- K₃Nd₃PaS₈ (R3̄m): r2SCAN+rVV10 (remark: 4f levels left out) energy above the hull (EAH) 26 meV/atom, crystallographic density Dx 3.94 g/cm3, M_tot (excl. 4f) 1 μB per formula unit, formation energy per atom including spin-orbit coupling -2.075 eV/atom
- Ba₃SrGe₂ (Ibam): r2SCAN energy above the hull (EAH) 54 meV/atom, crystal binding energy relative to isolated atoms 3.21 eV/atom, crystallographic density Dx 4.53 g/cm3
- CaHf₁₅O₃₁ (P1): r2SCAN energy above the hull (EAH) 62 meV/atom, crystal binding energy relative to isolated atoms 7.67 eV/atom, crystallographic density Dx 9.88 g/cm3, formation energy per atom including spin-orbit coupling -3.719 eV/atom, cohesive energy per atom with spin-orbit coupling (SOC) 7.56 eV/atom
- TiNb3O2Cl7 (C2/c): r2SCAN+U energy above the hull (EAH) 0.0 meV/atom, crystallographic density Dx 3.36 g/cm3
- C₅H₉NO₂PbS (P2₁): r2SCAN+rVV10 energy above the hull (EAH) 123 meV/atom, crystal binding energy relative to isolated atoms 4.41 eV/atom, crystallographic density Dx 3.20 g/cm3, formation energy per atom including spin-orbit coupling -0.385 eV/atom
- C₁₀H₂₈Cl₂N₂O₂S₂ (P1̄): r2SCAN+rVV10 energy above the hull (EAH) 99 meV/atom, crystal binding energy relative to isolated atoms 3.96 eV/atom, crystallographic density Dx 1.40 g/cm3
- Sr₂(BO₃)Br (P3̄m1): r2SCAN energy above the hull (EAH) 0.0 meV/atom, crystal binding energy relative to isolated atoms 5.78 eV/atom, crystallographic density Dx 4.11 g/cm3
- La₅NiAg₂ (Pbam): r2SCAN energy above the hull (EAH) 33 meV/atom, crystal binding energy relative to isolated atoms 3.94 eV/atom, crystallographic density Dx 6.63 g/cm3
- K₂Cu₂PuSe₄ (C2/m): r2SCAN+rVV10 energy above the hull (EAH) 0.0 meV/atom, crystal binding energy relative to isolated atoms 3.93 eV/atom, crystallographic density Dx 5.77 g/cm3, formation energy per atom including spin-orbit coupling -1.196 eV/atom
- CsSb₂F₇ (C2/c): r2SCAN energy above the hull (EAH) 20 meV/atom, crystal binding energy relative to isolated atoms 3.83 eV/atom, crystallographic density Dx 4.50 g/cm3, formation energy per atom including spin-orbit coupling -2.631 eV/atom
- BiIn₂Se₄ (P4/nnc): r2SCAN+rVV10 energy above the hull (EAH) 0.0 meV/atom, crystal binding energy relative to isolated atoms 3.26 eV/atom, crystallographic density Dx 6.00 g/cm3, formation energy per atom including spin-orbit coupling -0.567 eV/atom
- CuAs₂O₆ (C2/m): r2SCAN energy above the hull (EAH) 0.0 meV/atom, crystal binding energy relative to isolated atoms 4.12 eV/atom, crystallographic density Dx 5.75 g/cm3
- CsRb₂LiO₂ (Pnnm): r2SCAN+rVV10 energy above the hull (EAH) 52 meV/atom, crystal binding energy relative to isolated atoms 2.94 eV/atom, crystallographic density Dx 4.07 g/cm3
- LiPN₂ (I4̄2d): r2SCAN energy above the hull (EAH) 0.0 meV/atom, crystal binding energy relative to isolated atoms 4.60 eV/atom, crystallographic density Dx 2.95 g/cm3
- FeO (C2/m): r2SCAN+U energy above the hull (EAH) 31 meV/atom, crystallographic density Dx 5.84 g/cm3; vs observed: FeO (wüstite, Fm-3m): density 5.7 g/cm³
- K₂SnTe₂S (C2/m): r2SCAN+rVV10 energy above the hull (EAH) 69 meV/atom, crystal binding energy relative to isolated atoms 3.09 eV/atom, crystallographic density Dx 3.57 g/cm3, formation energy per atom including spin-orbit coupling -0.854 eV/atom